DFT results

Compound & Symmetry & Theory & Rigidity modulus [GPa] & Young's modulus of elasticity [GPa] & Poisson coefficient & D$_{calc}$ [g/cm^3] & Bulk modulus under hydrostatic loading [GPa] & Universal anisotropy factor A$_{U}$ \\
\hline
Ba$_{3}$ScAs$_{3}$ & P2$_{1}$/c & r²SCAN+rVV10 & 13.5 & 35.9 & 0.33 & 4.66 & 34.4 & 1.2 \\
Mg$_{2}$CoSn$_{2}$ & P2$_{1}$/m & r²SCAN & 28.6 & 73.7 & 0.29 & 5.45 & 57.1 & 1.4 \\